Calculations on Al₁₀Ir₃NiCo₄Pt₂ in Cm with PBEsol+DMFT yield an electronic specific heat coefficient of 42.56 mJ/(mol K²).
With r2SCAN, we obtain for PtYbO₃ in Cmcm an energy above hull (E_hull) of 250 meV per atom, a cohesive energy (E_coh) of 5.13 eV/atom, a total DOS at the Fermi energy of 1.10 per eV per atom, a bare Sommerfeld coefficient of 13.00 mJ/(mol K²), a density ρ of 11.92 g/cm3 and a spin-orbit-corrected formation energy per atom of -1.903 eV/atom.
Calculations on PdNi₃ZrHf₂As₄ in Pm with r2SCAN yield an energy above hull (E_hull) of 28 meV per atom, a cohesive energy (E_coh) of 5.18 eV/atom, a total DOS at the Fermi energy of 0.12 per eV per atom, a bare Sommerfeld coefficient of 3.1 mJ/(mol K²), a density ρ of 9.39 g/cm3 and a spin-orbit-corrected formation energy per atom of -0.822 eV/atom.
With r²SCAN, harmonic, at constant volume, we obtain for Al₂ScN₃ in Cmc2₁ a r2SCAN harmonic phonon heat capacity at 298 K of 97.2 J/(mol K).
With r²SCAN+rVV10, we obtain for a-Ta₁₈.₂Hf₁₂.₁O₆₉.₇ (remark: a learned potential made the glass) a phonon contribution to the entropy at room temperature of 2.44 k_B per atom and a ZPVE of 70.4 meV per atom.
Calculations on Co4AgCu in Amm2 with PBEsol+DMFT yield an electronic specific heat coefficient of 198.54 mJ/(mol K²).
With r2SCAN, we obtain for Ca₇Ti₃ metallic glass (remark: a learned potential made the glass; the alloy has partly unmixed) a phonon contribution to the entropy at room temperature of 4.76 k_B per atom and a ZPVE of 24.8 meV per atom.
With r2SCAN, we obtain for Na₅TeO₆ in C2/m an energy above hull (E_hull) of 36 meV per atom, a cohesive energy (E_coh) of 3.64 eV/atom, a total DOS at the Fermi energy of 0.55 per eV per atom, a bare Sommerfeld coefficient of 15.5 mJ/(mol K²), a density ρ of 3.79 g/cm3 and a spin-orbit-corrected formation energy per atom of -1.573 eV/atom.
With r2SCAN, we obtain for amorphous Fe78B13Co9 (remark: a learned potential made the glass; some cells are partly ordered) a phonon contribution to the entropy at room temperature of 3.21 k_B per atom and a ZPVE of 44.6 meV per atom.
Calculations on Au₆Ca₂Si₃ in P-62m with r2SCAN yield an energy above hull (E_hull) of 0.0 meV per atom, a cohesive energy (E_coh) of 4.03 eV/atom, a total DOS at the Fermi energy of 0.44 per eV per atom, a bare Sommerfeld coefficient of 11.3 mJ/(mol K²), a density ρ of 10.31 g/cm3 and a spin-orbit-corrected formation energy per atom of -0.535 eV/atom.
With r2SCAN, we obtain for AlGaP₂ in P-4m2 a vibrational entropy S_vib at T = 50 K of 6.0 J/(mol K), a vibrational entropy S_vib at T = 100 K of 23.2 J/(mol K), a vibrational entropy S_vib at T = 200 K of 60.8 J/(mol K), a vibrational entropy S_vib at T = 298 K of 91.6 J/(mol K), a vibrational entropy S_vib at T = 600 K of 155.2 J/(mol K) and a vibrational entropy S_vib at T = 1000 K of 204.8 J/(mol K).
Calculations on Ti₄Sc₂Ge₃N₃ in C2/c with r2SCAN yield an energy above hull (E_hull) of 54 meV per atom, a cohesive energy (E_coh) of 5.75 eV/atom, a total DOS at the Fermi energy of 0.48 per eV per atom, a bare Sommerfeld coefficient of 13.6 mJ/(mol K²) and a density ρ of 5.53 g/cm3.